Calculated properties

Crystal, Symmetry, Theory, Distance between the two spins' valence tops [eV], Distance between the two spins' conduction bottoms [eV], Quasiparticle weight at valence top, Quasiparticle weight at conduction bottom
CaFe₃Ti₄O₁₂, #204, GW (G0W0 from r2SCAN), 1.26, 0.00, 0.57, 0.71